When K2WOCl5 [I4mm] is calculated with r2SCAN+U+rVV10, the W-projected spin moment magnitude from a calculation with spin-orbit coupling is 0.32 μB.

When ordered LaI2.5Cl0.5 [Pm] is calculated with r2SCAN+rVV10 shifted to the HSE06 gap, the n(0) is 2.21, the electronic part of the relative permittivity (εel) is 4.88, the refractive index at 589 nm is 2.32, the birefringence Δn at long wavelengths is 0.078, the birefringence Δn at 589 nm is 0.091 and the V-number is 15.

When Zr2SnS2Se4 [P3m1] (+1.2% uniaxial strain parallel to [11-20]) is calculated with HSE06+D3(BJ), the calculated bandgap energy is 0.8 eV.

We ran r2SCAN on KRaBiO4 [I4mm] and found that its principal EFG component Vzz at the Bi site is -44.9 ×10²¹ V/m², its asymmetry parameter η of the Bi EFG tensor is 0.00, its magnitude of the Bi quadrupole coupling constant is 458 MHz and its highest-frequency Bi NQR line is 76.3 MHz.

We ran rev-vdW-DF2 on ZrHfSe2Te2 [P2/m] and found that its formation energy per atom is -1.2 eV per atom.

When Mn2Au(001)/CoAl(110) is calculated with r2SCAN+rVV10, the work of separation is 3.43 J m-2 and the shortest film–substrate distance is 2.26 Å.

We ran HSE06 on Sr3PbS4 [P4/mmm] (remark: doubtful: it includes the strain energy of another functional's geometry) and found that its formation energy per atom is -1.9 eV per atom.

When KInTe2 (100) [I4/mcm] is calculated with r2SCAN, the surface ionisation energy is 5.6 eV.

When Y6Mg23As [Fm-3m] is calculated with r2SCAN, the intraband plasma frequency is 2.59 eV, the Fermi-surface rms average of vF is 3.16 ×10⁵ m/s and the resistivity–mean free path product (ρλ) is 26.6 ×10⁻¹⁶ Ω m².

When Ba2CuScO4 [P4/mmm] is calculated with r2SCAN, the volumetric mass density is 5.47 g cm⁻³, the ΔE vs. competing phases is -41 meV atom⁻¹ and the E_coh is 5.72 eV per atom.

We ran PET-OMAD-S (machine-learned potential) on TiVC [Pmn21] and found that its lowest zone-center optical phonon frequency (negative if imaginary) is 130.3 cm⁻¹.

We ran r2SCAN on ZrOSe [P213] and found that its gravimetric heat capacity at constant volume (298 K) is 0.347 J g⁻¹ K⁻¹.

We ran LDA on CuAg [P-6m2] and found that its Debye temperature (elastic) is 290.9 K.

When Fe2Ir4GaAl [P4/mmm] is calculated with r2SCAN, the atomic volume is 14 Å^3/atom.

We ran r2SCAN on Cu3Pt2Ni [P3m1] and found that its average DOS within approximately ±0.2 eV of the Fermi level is 0.602 states/eV per atom, its electron spin polarization in an energy window around EF is -44.41 % and its highest spin magnetic moment among all atomic sites is 0.924 μB.

When a (010)-oriented surface of high-temperature clinoenstatite (MgSiO3) [C2/c] (top layer half a layer of O, then Mg, from the bulk band edges) is calculated with HSE06, the conduction band minimum below the vacuum level is 2.2 eV.

We ran TM on YIn4 [P21/m] and found that its average DOS within approximately ±0.2 eV of the Fermi level is 0.405 states/eV per atom.

We ran r2SCAN on LiScGe [P-62m] and found that its formation energy per atom is -0.7 eV per atom.

When C8H22N2O7 [P21] is calculated with r2SCAN+rVV10, the atomic volume is 8 Å^3/atom.

We ran r2SCAN on La2Pt3InGa4 [P-4m2] and found that its dNN(Pt–Ga) is 2.47 Å, its dNN(In–Ga) is 2.68 Å and its dNN(La–Ga) is 3.32 Å.

When Ti4GaC2 [Cmcm] is calculated with r2SCAN, the intraband plasma frequency is 3.40 eV, the Fermi-surface rms average of vF is 3.35 ×10⁵ m/s, the resistivity–mean free path product (ρλ) is 15.1 ×10⁻¹⁶ Ω m², the smallest principal plasma frequency is 2.66 eV, the maximum plasma frequency is 4.47 eV and the ρλ product along the best axis is 9.09 ×10⁻¹⁶ Ω m².

We ran r2SCAN+rVV10 on K8PaO6 [R-3] and found that its L* is 32, its CIELAB a* is 6, its b* coordinate in CIELAB colour space is -18 and its C* value in CIELAB color space is 19.

We ran r2SCAN on Pb3Zr2TiO9 [Cm] and found that its effective LO phonon energy ħω_LO is 56 meV.

We ran r2SCAN on MoPt2-type VNi2 (-1.6% biaxial strain parallel to (001)) and found that its lowest zone-center optical phonon frequency (negative if imaginary) is 199.8 cm⁻¹.

When TaZnAl (101) [Cmcm] is calculated with r2SCAN, the WF is 4.3 eV.

We ran MACE-MPA-0 (machine-learned potential) on Zr2IrCo [Cmcm] and found that its formation energy per atom is -0.6 eV per atom.

We ran r2SCAN+U on CsGaCrF6 [Imma] and found that its effective hole mass along the crystallographic c axis is 6.7 m_0, its hole effective mass along the b axis is 11 m_0 and its hole effective mass along a is 16 m_0.

We ran r2SCAN+rVV10 on a-Se39Te29Ge22Sb10 (remark: a learned potential made the glass) and found that its harmonic heat capacity at 100 K is 0.192 J g⁻¹ K⁻¹, its harmonic heat capacity at 150 K is 0.222 J g⁻¹ K⁻¹, its harmonic heat capacity at 200 K is 0.237 J g⁻¹ K⁻¹, its harmonic heat capacity at 250 K is 0.245 J g⁻¹ K⁻¹, its harmonic heat capacity at 300 K is 0.249 J g⁻¹ K⁻¹ and its harmonic heat capacity at 400 K is 0.254 J g⁻¹ K⁻¹.

We ran r2SCAN + SOC on free carriers (electrons) in AgInTeS [Cc] (remark: The undoped crystal's own electrons and holes change the coefficient by 10 μV/K or more up to 10¹⁸ per cm³ at 900 K, and the second set's often at heavier doping and lower temperature too. Those values hang on the gap, and on giving electrons and holes the same relaxation time. r2SCAN usually makes a gap too narrow. HSE06 gives these bands a gap of 1.09 eV) and found that its 300 K Seebeck coefficient when doped to 1e+18 carriers per cubic centimeter is -209 μV/K, its 300 K Seebeck coefficient when doped to 1e+19 carriers per cubic centimeter is -71 μV/K and its 300 K Seebeck coefficient when doped to 1e+20 carriers per cubic centimeter is -22 μV/K.

We ran r2SCAN on Pd6Au2In [C2/m] and found that its principal EFG component Vzz at the In site is -4.15 ×10²¹ V/m², its asymmetry parameter η of the In EFG tensor is 0.53, its magnitude of the In quadrupole coupling constant is 77.4 MHz and its highest-frequency In NQR line is 12.6 MHz.

We ran HSE06 on Ca2TiO4 (103) [I4/mmm] (top layer half a layer of O, then Ca, from the bulk band edges) and found that its conduction band minimum below the vacuum level is 3.7 eV.

When Cu2ZnSiTe2S2 [C2] is calculated with r2SCAN, the lattice dilation term of the bandgap temperature coefficient at 300 K is -0.09 meV/K, the band gap shift due to zero-point lattice expansion is -21 meV and the band gap shift at 300 K due to zero-point and thermal lattice expansion is -34 meV.